DFT results

Task: estimate the r2SCAN meta-GGA result for Cu2MgSiSe3S (Cm).
Answer: distance to the next valence band 0.00 eV

Q: What does r2SCAN meta-GGA give for the O_{P}-Se_{P} complex in zinc-blende InP (F-43m)?
A: The metastable transition level above valence band (+2/+1) is 0.61 eV.